crystal  space group  functional  result
BAl3As4  Amm2  GFN1-xTB (tight binding)  unit cell volume 311.5 Å³; number of atoms in the cell 16; volume per atom 19.47 Å³
Cs2P3  Fmmm  PBEsol+D3(BJ)  conventional cell volume (40 atoms) 1293 Å³